Calculations on trigonal HfZr2S6 in P-3m1, No. 164 with r2SCAN yield a lowest Γ-point phonon frequency excluding acoustic modes (imaginary reported as negative) of 53.94 cm-1. Calculations on rutile MgF2 with PET-OMAD-S (machine-learned potential) yield a lowest Γ-point phonon frequency excluding acoustic modes (imaginary reported as negative) of -31.99 cm-1.